Simulation summary

Within rMS-RPBEl, ZnTi6Sb2 (P-62m) is found to have a unit cell volume of 162.4 Å³ and a number of formula units Z of 1.
Within SCAN+rVV10, Sn3Ge12Si (P3m1) is found to have a unit cell volume of 391.4 Å³ and a number of formula units Z of 1.
Within PET-MAD-S 1.6 (machine-learned potential), In2AlNAs2 (Imm2) is found to have a unit cell volume (12 atoms) of 255.3 Å³.
PtK2S2 (Immm) was studied in r2SCAN, where its unit cell volume equals 241.6 Å³, its number of atoms in the cell equals 10 and its volume per atom equals 24.16 Å³.
InCu2BSe4 (I-4) was studied in r2SCAN, where its unit cell volume (16 atoms) equals 329.6 Å³.
TiZrHf2O8 (P2) was studied in PBE, where its unit cell volume equals 163.7 Å³ and its number of formula units Z equals 1.
Within MACE-MPA-0 (machine-learned potential), ordered Si0.5Ge0.5 (R3m) is found to have a unit cell volume (hexagonal axes, 24 atoms) of 522.4 Å³.
Within M06-SX, CdCuAgGeS4 (I-4) is found to have a unit cell volume of 341.7 Å³, a number of formula units Z of 2 and a volume per atom of 21.36 Å³.
cubic elpasolite LaLiCs2Br6 was studied in r²SCAN+rVV10, where its unit cell volume equals 1402 Å³ and its number of atoms in the cell equals 40.
Within GFN1-xTB (tight binding), ordered Si0.5Ge2.5C2 (Cm) is found to have a unit cell volume (20 atoms) of 282.2 Å³ and a volume per atom of 14.11 Å³.
TaHfB2 (Amm2) was studied in r2SCAN, where its unit cell volume equals 96.00 Å³ and its number of formula units Z equals 2.
AcOH (R-3m) was studied in PBEsol, where its unit cell volume (hexagonal axes) equals 309.5 Å³ and its number of atoms in the cell equals 18.
Bi2O2S (Fmmm) was studied in LDA, where its unit cell volume (Z = 4) equals 340.5 Å³ and its volume per atom equals 17.02 Å³.
Within LDA, Ag2FeNi3O8 (R-3m) is found to have a unit cell volume (hexagonal axes) of 421.6 Å³, a number of atoms in the cell of 42 and a volume per atom of 10.04 Å³.
SnZr5Si2 (I4/mcm) was studied in PET-OMat-S (machine-learned potential), where its unit cell volume (32 atoms) equals 654.9 Å³.
Within PBE, Al2GaPt2 (P-3m1) is found to have a unit cell volume of 82.55 Å³ and a number of formula units Z of 1.
Y2ZrScP2 (Immm) was studied in PET-OMAD-S (machine-learned potential), where its unit cell volume (Z = 2) equals 241.1 Å³ and its volume per atom equals 20.09 Å³.
Within r2SCAN, CdAu2O4 (I41/a) is found to have a unit cell volume (Z = 4) of 356.2 Å³ and a volume per atom of 12.72 Å³.
KTaO5Te (P2_1/m) was studied in r2SCAN, where its unit cell volume equals 265.0 Å³, its number of formula units Z equals 2 and its volume per atom equals 16.56 Å³.
In4Sb4SeSTe10 (P1) was studied in PBE+D3(BJ), where its unit cell volume equals 601.5 Å³ and its number of formula units Z equals 1.
Within PET-OMat-S (machine-learned potential), Cu3Au-type Pd3Pu (remark: not the ground state) is found to have a unit cell volume (4 atoms) of 71.27 Å³.
InFeNAs (P3m1) was studied in r2SCAN, where its unit cell volume equals 64.03 Å³, its number of atoms in the cell equals 4 and its volume per atom equals 16.01 Å³.
Si3C2Sn (P3m1) was studied in HSE06, where its unit cell volume equals 181.7 Å³ and its number of formula units Z equals 2.
Within MACE-MPA-0 (machine-learned potential), V3WO8 (C2/m) is found to have a unit cell volume (Z = 2) of 266.3 Å³ and a volume per atom of 11.10 Å³.